Computed values

Calculations on SrZrO3/NaTaO3 on KTaO3(001) with a dielectric-dependent hybrid+SOC (remark: this method failed a lab check: barrier for electrons) yield a barrier height for electrons going from SrZrO3 to NaTaO3 of -1.528 eV. Calculations on the Ga0.375In0.625As/In0.9375Al0.0625As0.75P0.25 heterojunction on a (001) InP substrate with HSE06+SOC yield a barrier height for electrons going from Ga0.375In0.625As to In0.9375Al0.0625As0.75P0.25 of 0.106 eV, a barrier height for holes going from Ga0.375In0.625As to In0.9375Al0.0625As0.75P0.25 of 0.064 eV, a calculated Eg(In0.625Ga0.375As) of 0.536 eV and a calculated Eg(In0.9375Al0.0625As0.75P0.25) of 0.706 eV.